DFT results

DFT-r2SCAN gives brannerite-type CuV2O6 (C2/m) a highest mode slope of -12.4 cm-1/GPa, a highest mode Gruneisen parameter of -0.35 and a bulk modulus of 26 GPa. DFT-r2SCAN predicts that Zr6CoAs2 (P-62m) has a highest mode slope of 2.5 cm-1/GPa, a highest mode Gruneisen parameter of 1.45, a least Gruneisen parameter of modes from 50 cm-1 of 0.6 and a bulk modulus of 131 GPa. r²SCAN+rVV10 gives Ba10Bi4O3 (I4/mmm) a highest mode slope of 10.2 cm-1/GPa, a highest mode Gruneisen parameter of 1.58, a least Gruneisen parameter of modes from 50 cm-1 of 0.5 and a bulk modulus of 39 GPa. r²SCAN+rVV10 predicts that MgCdZn2Se4 (I-42m) has a highest mode slope of 9.3 cm-1/GPa, a highest mode Gruneisen parameter of 1.77, a least Gruneisen parameter of modes from 50 cm-1 of -1.9 and a bulk modulus of 59 GPa. DFT-r2SCAN predicts that post-perovskite CaPtO3 has a highest mode slope of 6.1 cm-1/GPa, a highest mode Gruneisen parameter of 1.52, a least Gruneisen parameter of modes from 50 cm-1 of 0.73 and a bulk modulus of 168 GPa. r²SCAN+U predicts that SrCo2F6 (P-31m) has a highest mode slope of 8.0 cm-1/GPa, a highest mode Gruneisen parameter of 1.30, a least Gruneisen parameter of modes from 50 cm-1 of -5.0 and a bulk modulus of 74 GPa. DFT-r2SCAN predicts that AlTi7N8 (Fm-3m) has a highest mode slope of 2.8 cm-1/GPa, a highest mode Gruneisen parameter of 1.27, a least Gruneisen parameter of modes from 50 cm-1 of 1.1 and a bulk modulus of 292 GPa. DFT-r2SCAN gives La2W2O9 (P-1) a highest mode slope of 3.7 cm-1/GPa, a highest mode Gruneisen parameter of 0.40 and a bulk modulus of 97 GPa.